Calculated properties

Compound	Space group	Method	Volume-specific absorption cross-section σ_abs/V of a small sphere in H₂O (400–700 nm) [μm²/μm³]	Volume-specific absorption cross-section σ_abs/V of a small sphere in H₂O (700–1350 nm) [μm²/μm³]
Ni6ZnGa	P4/mmm	r²SCAN	18	3.3